Simulation summary

crystal & space group & method & mean atomic volume [Å³ per atom] \\
\hline
Au5Sb2 & R-3m & rev-vdW-DF2 & 21.8 \\
Pd$_7$Se$_4$ & P2$_1$2$_1$2 & r2SCAN+rVV10 & 17.3 \\
LaGe$_2$NbO$_8$ & I-4 & CAM-B3LYP & 11.3 \\
Ca$_2$MgAl & P4/mmm & r²SCAN & 27.9 \\
CaBi(PO$_4$)Cl$_2$ & P2$_1$ & r2SCAN+rVV10 & 17.6 \\
NiPd$_3$ & P6$_3$/mmc & GGA-PBEsol & 13.7 \\
ScHfVMo$_3$C$_6$ & P-6c2 & r²SCAN & 10.6 \\
Na2SrSiO4 & I-42m & AM05 & 13.3 \\